Task: estimate the r2SCAN+rVV10 result for Bi4Ge3O12(110) (I-43d)/CdS(110) (F-43m).
Answer: shortest film–substrate distance 2.20 Å

Task: estimate the r2SCAN+rVV10 result for NiB(111) (Cmcm)/Ga2AsP(100) (P-4m2) [zincblende (110)].
Answer: shortest film–substrate distance 1.94 Å and interface dipole 0.59 eV

Q: What does r2SCAN+rVV10 give for P-62m TaN(10-11) on Cmcm ZrGe2(010)?
A: The shortest film–substrate distance is 2.22 Å.

Q: What does r2SCAN+rVV10 give for Fm-3m Pd(100) on Cmc21 Bi2GeO5(110)?
A: The shortest film–substrate distance is 2.22 Å and the interface dipole is 1.20 eV.

Task: estimate the r2SCAN+rVV10 result for TiN(100) (Fm-3m)/SnF3(100) (Fm-3m).
Answer: shortest film–substrate distance 1.87 Å and interface dipole -3.05 eV